Simulation summary

MgZr2Mo (P4/mmm), (110) surface, 9.6 Å film by vdW-DF-cx => work function Φ 4.27 eV
ZnAuPt2Sc4 (R-3m, #166) by DFT-r2SCAN => n(Sc 3d) per atom summed over filled states 1.9, mean energy of the filled scandium 3d states measured from the Fermi level -2.47 eV, n(Pt 5d) per atom summed over filled states 9.0, mean energy of the filled platinum 5d states measured from the Fermi level -3.67 eV, n(Au 5d) per atom summed over filled states 9.6, mean energy of the filled gold 5d states measured from the Fermi level -5.44 eV
MnAgCsBr4 (P2_1/m, #11) by r2SCAN+U+rVV10 => Weiss temperature -6.4 K
SmPrNBr3 (C2/m, #12) by r2SCAN+rVV10 => n(Br 4p) per atom summed over filled states 5.3, band center ε_4p − E_VBM of occupied Br states -2.66 eV
Ga7V6 (Cm, #8) by DFT-r2SCAN => net magnetic moment μ 0.05 μB/atom
PdSb2(100) deposited on trigonal La2O3(0001) by r2SCAN+rVV10 (remark: this method failed a lab check: work of separation) => work of separation W_sep 0.51 J m⁻²
TaHfW2 (Fm-3m) by vdW-DF2 => bulk elastic modulus 191 GPa
MnBaC (P4/nmm, #129) by r2SCAN+rVV10 => nearest-neighbour bond length d(Mn–C) 2.01 angstrom, nearest-neighbour bond length d(Ba–C) 3.13 angstrom
Mg3AsN (P4/mbm), electrons by HSE06+SOC => thermopower S with 1e+18 carriers/cm³ at 900 K -636 μV K⁻¹, thermopower S with 1e+19 carriers/cm³ at 900 K -439 μV K⁻¹, thermopower S with 1e+20 carriers/cm³ at 900 K -248 μV K⁻¹, thermopower S with 1e+21 carriers/cm³ at 900 K -96 μV K⁻¹
YNa2KCl6 (R3, #146) by DFT-HSE06 => calculated band gap 6.83 eV
LaCa2Se3 (P-3m1, #164) by r2SCAN+rVV10 => ΔHf -2.28 eV atom⁻¹
AlIr2Sc (P4/mmm, #123) by DFT-r2SCAN => 400–700 nm absorption cross section per volume of a sphere in water in the small-particle limit 14 μm²/μm³, 700–1350 nm absorption cross section per volume of a sphere in water in the small-particle limit 6.1 μm²/μm³